Ba3Sr3P3ICl2 (space group Cm), -3.6% biaxial strain in the (001) plane, other dimensions held by HSE06 -> lowest ω_opt(Γ) (< 0 if imaginary) 63.03 cm⁻¹
CdMg3S2Te2 (space group Pm, #6) by PBEsol -> lowest ω_opt(Γ) (< 0 if imaginary) 37.76 cm⁻¹
CdZn4Se2Te3 (space group R3m, #160), uniaxially strained by -1% along [1-100] by r2SCAN -> lowest ω_opt(Γ) (< 0 if imaginary) 25.71 cm⁻¹
B1 GaN, (111)-plane biaxial strain: -2% by r2SCAN -> lowest ω_opt(Γ) (< 0 if imaginary) 294.3 cm⁻¹